cesium lanthanum telluride CsLaTe₂ in P6₃/mmc, hexagonal
functional: PET-MAD-S 1.6 (machine-learned potential)
lowest ω_opt(Γ) (< 0 if imaginary): 26.41 cm-1
isotropic average of the lattice thermal conductivity tensor at 300 K: 1.421 W/m·K
κ_L perpendicular to c at 300 K: 1.596 W/m·K
c-axis lattice thermal conductivity at 300 K: 1.071 W/m·K
mean κ_lat of the monoisotopic crystal at T = 300 K: 1.427 W/m·K

Ca-Pt-Ga compound CaPtGa₄ in Cmcm, orthorhombic
functional: r²SCAN
calculated electronic band gap E_g with SOC included: 0.00 eV